Computed values

## Na2MnUN4 in P2/m, monoclinic
HSE06 hybrid DFT results
calculated least direct gap: 1.55 eV

## Ca2Mn3O8 in C2/m, monoclinic
r²SCAN+U results
formation energy: -2.43 eV per atom

## ordered BaIn0.5Al0.5 in Amm2, orthorhombic
r2SCAN meta-GGA results
absorption of a small sphere in water (400 to 700 nm): 21 μm²/μm³
absorption of a small sphere in water (700 to 1350 nm): 7.0 μm²/μm³

## LuMnO3 in P63cm
LAK results
elastic constant C33: 363 GPa
elastic constant C44: 105 GPa
elastic constant C66: 62.3 GPa